{"compound": "ScZr2Cu", "space_group": "#71", "method": "r2SCAN", "unscreened Drude plasma energy [eV]": 4.19, "minimum Drude plasma frequency over polarization directions [eV]": 3.22, "lowest plasmon energy [eV]": 14.07, "plasmonic quality factor −ε_1/ε_2 at 633 nm": 0.19, "absorptance averaged over the solar spectrum in the opaque limit [%]": 40, "luminous transmittance of a 10 nm thick film [%]": 23}
{"compound": "TiPt2Se4Te2", "space_group": "P-3m1", "method": "PBEsol", "remark": "doubtful: it includes the strain energy of another functional's geometry", "formation enthalpy [eV atom⁻¹]": -0.56}
{"compound": "amorphous Ga40O60 (at.%)", "system": "sodium at an interstitial site, averaged over sites, E_F = E_VBM, μ_Na from bcc Na", "method": "r2SCAN", "remark": "the same calculation in HSE06 failed its lab check; a learned potential made the glass", "ΔE_f (charge state +1) [eV]": -3.69}
{"compound": "Rb2S2O3·H2O", "space_group": "C2/m", "method": "r2SCAN", "splitting of the top two valence bands [eV]": 0.38}
{"compound": "Ca2PtN2", "space_group": "#139", "method": "r2SCAN shifted to the HSE06 gap", "calculated absorption onset energy minus bandgap [eV]": 0.35, "E_onset (direct absorption, α = 10/μm) [eV]": 1.99, "maximum theoretical PV efficiency for a 0.5-micrometer-thick absorber (direct absorption only) [%]": 20.5}
{"compound": "Sr2LaAl2O7", "space_group": "I4/mmm", "method": "r2SCAN", "interband contribution to ε_2 at 0.5 eV": 14, "interband contribution to ε_2 at 0.75 eV": 6.0, "interband contribution to ε_2 at 1 eV": 2.0, "interband contribution to ε_2 at 1.25 eV": 1.3, "interband contribution to ε_2 at 1.5 eV": 0.67, "interband contribution to ε_2 at 2 eV": 0.60}
{"compound": "NbV3O8", "space_group": "#8", "method": "HSE06", "electronic dielectric constant": 5.03, "real part of the refractive index": 2.24, "birefringence": 0.154, "electronic zero-frequency reflectivity R(0)": 0.147, "high-frequency polarizability α_∞ [Å³ per formula unit]": 20.0}
{"compound": "HgGa4As4S", "space_group": "#160", "method": "HSE06 with spin–orbit coupling", "600 K thermoelectric power (TEP) without doping [μV/K]": -629, "900 K thermoelectric power (TEP) without doping [μV/K]": -437}
{"compound": "Ba2Fe2OSe2F2", "space_group": "#139", "method": "r2SCAN", "rms vibrational amplitude of selenium in the c direction at 298 K [angstrom]": 0.089, "rms displacement of Se perpendicular to c at 298 K [angstrom]": 0.090, "rms vibrational amplitude of fluorine in the c direction at 298 K [angstrom]": 0.113, "rms displacement of F perpendicular to c at 298 K [angstrom]": 0.103}
{"compound": "α-boron", "space_group": "#166", "system": "substitutional beryllium (6-fold site), 1 in every 48 substituted", "method": "r2SCAN+rVV10", "calculated widest band gap in the vicinity of the Fermi level [eV]": 0.859, "calculated HOMO-LUMO energy gap ΔE_HL [eV]": 0.163, "experiment": "undoped B (phase not stated): band gap 1.55 eV (298 K)"}
{"compound": "TiTaNbPd", "space_group": "#216", "method": "r2SCAN", "unscreened Drude plasma energy [eV]": 3.46, "lowest plasmon energy [eV]": 10.29, "absorptance averaged over the solar spectrum in the opaque limit [%]": 31, "luminous transmittance of a 10 nm thick film [%]": 10, "average imaginary part of the interband relative permittivity (800–2500 nm)": 74}
{"compound": "BaGa2Si2O8", "space_group": "#15", "method": "r2SCAN", "Fröhlich coupling constant α for electrons": 3.16, "polaron binding energy for electrons [meV]": 149, "polaronic electron mass [mₑ]": 0.91, "Fröhlich polaron coupling constant for holes": 19.0, "effective LO phonon energy ħω_LO [meV]": 45}
{"compound": "BaGe4O9", "space_group": "P321", "system": "C on O's site, site 6g at 0.25 0.51 0.33", "method": "r2SCAN with HSE06 band edges", "remark": "further charges may be stable; The perfect crystal gains by a distortion that a defect or a carrier set off in another calculation, so it is probably unstable at 0 K, and these numbers are for the undistorted form", "E(+4/+2) - E_VBM [eV]": 2.08, "E_CBM - E(+4/+2) [eV]": 3.11, "E(+2/0) - E_VBM [eV]": 2.47, "E_CBM - E(+2/0) [eV]": 2.72, "E(0/-1) - E_VBM [eV]": 4.02}
{"compound": "A15 W (100) on Bi2MgO6 (100)", "method": "r2SCAN+rVV10", "remark": "this method failed a lab check: work of separation", "ideal work of separation [J m⁻²]": 5.80}
{"compound": "C24H14", "space_group": "#14", "method": "r2SCAN+rVV10 shifted to the HSE06 gap", "E_onset (direct absorption, α = 10/μm) [eV]": 1.37, "optical absorption coefficient for vertical transitions at a wavelength of 589 nm [per μm]": 21, "maximum theoretical PV efficiency for a 0.5-micrometer-thick absorber (direct absorption only) [%]": 24.0}
{"compound": "Mo3S3Se2Te", "space_group": "#156", "method": "PET-OMAD-S+D3(BJ) (machine-learned potential)", "lowest Γ-point phonon frequency excluding acoustic modes (imaginary reported as negative) [cm⁻¹]": 29.01}
{"compound": "Sr2RhPd3As4", "space_group": "#115", "method": "r2SCAN", "hyperbolic bandwidth [eV]": 0.00, "average imaginary part of the interband relative permittivity (800–2500 nm)": 31}
{"compound": "Na2SnF6", "space_group": "P42/mnm", "method": "r2SCAN", "m_e* in the ab plane [mₑ]": 0.72, "electron m* (∥ c) [mₑ]": 0.69}
{"compound": "Li8Ta2O9", "space_group": "P-1", "system": "O vacancy, site 2i at 0.42 0.36 0.06", "method": "r2SCAN with HSE06 band edges", "zero-phonon energy for hole capture at a centre of charge +1 [eV]": 3.70, "E_rel (h⁺ capture at q = +1) [eV]": 1.46, "mean energy of the phonons coupled to hole capture by a centre of charge +1 [meV]": 66, "lower limit of the Huang-Rhys parameter for hole capture at q = +1": 22.3, "ΔE_b (classical, nonradiative hole capture, q = +1) [eV]": 0.86, "luminescence band maximum for radiative capture of a hole by the defect with charge +1 [eV]": 2.24}
{"compound": "Ac2MnSnO6", "space_group": "#12", "method": "r2SCAN+U", "distance to the convex hull [meV/atom]": 0.0, "density ρ [g/cm³]": 8.53, "formation energy with SOC [eV atom⁻¹]": -2.928}
{"compound": "Mn5NiRh4", "space_group": "#123", "method": "r2SCAN", "CIELAB lightness": 78, "a* value": 3, "b* value": 10, "CIELAB chroma C*": 10}
{"compound": "CaSn2Te3(11-20) surface", "space_group": "#164", "system": "film thickness 8.9 Å", "method": "PBEsol", "surface electron affinity [eV]": 3.44}
{"compound": "LiSr2AuO4", "space_group": "#123", "system": "(001) in-plane biaxial strain of +1%", "method": "HSEsol", "calculated min. direct gap [eV]": 2.923}
{"compound": "A-type scandium oxide", "method": "r2SCAN", "formation enthalpy [eV atom⁻¹]": -3.73, "experiment": "Sc2O3 (Ia-3): formation enthalpy -1909.9 kJ/mol (298 K)"}
{"compound": "Hf6NiAlSb", "space_group": "#190", "method": "r2SCAN", "volume [Å³/atom]": 20.0}
{"compound": "Sc5IrPt2In2", "space_group": "#127", "system": "193Ir Mössbauer spectroscopy", "method": "r2SCAN", "Ir isomer shift relative to Ir metal [mm/s]": 2.08}
{"compound": "LaNiO2(O2)", "space_group": "P-1", "method": "r2SCAN+U", "bulk modulus K [GPa]": 111}
{"compound": "Ba12Pd5Au", "space_group": "#12", "method": "r2SCAN+rVV10", "avg. Bader charge (Ba) [e]": 0.81, "avg. Bader charge (Pd) [e]": -1.63, "avg. Bader charge (Au) [e]": -1.57}
{"compound": "Tl2ZrBr6(001) surface", "space_group": "#12", "system": "film thickness 12.2 Å", "method": "PBEsol", "valence band maximum below the vacuum level [eV]": 6.48}
{"compound": "Ag2Ir2O5", "space_group": "#12", "method": "r2SCAN", "magnetic moment per atom [Bohr magnetons per atom]": 0.00}
{"compound": "Ta3Ni2", "space_group": "#139", "method": "EAM (force field)", "bulk modulus K [GPa]": 138}
{"compound": "ditellurium bromide (Te2Br)", "space_group": "#8", "method": "r2SCAN+rVV10", "distance to the convex hull [meV/atom]": 15, "cohesive energy of the solid [eV atom⁻¹]": 2.33, "density ρ [g/cm³]": 5.48, "formation energy with SOC [eV atom⁻¹]": -0.168, "experiment": "Te2Br (orthorhombic, Pnma): density 5.8 g/cm³; Te2Br (phase not stated): formation enthalpy -48.22 kJ/mol (298.15 K, e.m.f.)"}